DFT results

## Pb2NiTeO6 (space group C2/m)
r²SCAN results
unit-cell volume (20 atoms): 253.6 Å³
volume per atom: 12.68 Å³

## MgB2C2 (space group I4/mcm)
GGA-PBEsol results
unit-cell volume: 180.4 Å³
number of atoms in the cell: 20
volume per atom: 9.020 Å³

## In2GaAlP4 (space group Pmm2)
MACE-MPA-0 (machine-learned potential) results
unit-cell volume: 189.2 Å³
number of formula units Z: 1

## KLiCu2Cl4 (space group I222)
r²SCAN results
unit-cell volume: 378.5 Å³
number of formula units Z: 2

## Sc4Al3N7 (space group Immm)
MACE-MPA-0 (machine-learned potential) results
unit-cell volume: 287.8 Å³
number of atoms in the cell: 28

## Hf2ZrTiO8 (space group P-42m)
GGA-PBE results
unit-cell volume: 131.3 Å³
number of formula units Z: 1
volume per atom: 10.94 Å³

## W2Mo2SeTe7 (space group Pm)
rev-vdW-DF2 results
unit-cell volume: 298.1 Å³
number of atoms in the cell: 12
volume per atom: 24.84 Å³

## SrYB12 (space group P4/mmm)
r²SCAN results
unit-cell volume: 141.3 Å³
number of atoms in the cell: 14

## Tl2Hg3Te4 (space group C2/c)
r2SCAN0 results
unit-cell volume (Z = 4): 1227 Å³

## NaPtGe (space group P2_13)
r²SCAN results
unit-cell volume: 279.4 Å³
number of formula units Z: 4

## C15 CaIr2 (space group Fd-3m)
WC results
unit-cell volume: 422.1 Å³
number of atoms in the cell: 24

## TaO(AsO4) (space group P4/n)
r²SCAN results
unit-cell volume: 173.5 Å³
number of formula units Z: 2

## Ta6PdAl (space group Pm-3)
r2SCAN+rVV10 results
unit-cell volume: 137.0 Å³
number of formula units Z: 1
volume per atom: 17.12 Å³

## Sb2Te3 (space group Fmm2)
r2SCAN+D3(BJ) results
unit-cell volume: 670.2 Å³
number of atoms in the cell: 20

## Pb7S2Se5 (space group Immm)
GGA-PBE results
unit-cell volume: 817.1 Å³
number of formula units Z: 2

## RuTa2NbO8 (space group Cmmm)
GGA-PBEsol results
unit-cell volume (Z = 2): 273.3 Å³

## Zr6Ti12O (space group R-3m)
r²SCAN results
unit-cell volume (hexagonal axes): 1055 Å³
number of formula units Z: 3

## lithium tetrafluoroaluminate (space group C222_1)
r²SCAN results
unit-cell volume: 262.6 Å³
number of formula units Z: 4
volume per atom: 10.94 Å³

## Cu3Be2O5 (space group C2)
r2SCAN+U results
unit-cell volume: 182.8 Å³
number of formula units Z: 2
volume per atom: 9.140 Å³

## HoRh2Ge2 (space group I4/mmm)
r²SCAN results
unit-cell volume: 172.2 Å³
number of formula units Z: 2
volume per atom: 17.22 Å³

## Pr2FeAl4Si2 (space group I4/mmm)
LDA results
unit-cell volume (Z = 2): 333.5 Å³

## CaTi2O4 (space group Pnma)
r2SCAN+U results
unit-cell volume (Z = 4): 310.2 Å³
volume per atom: 11.08 Å³

## CaYS2 (space group P4/mmm)
optB88-vdW results
unit-cell volume (Z = 1): 87.09 Å³
volume per atom: 21.77 Å³

## kesterite copper zinc silicon sulfide
WC results
unit-cell volume (Z = 2): 283.1 Å³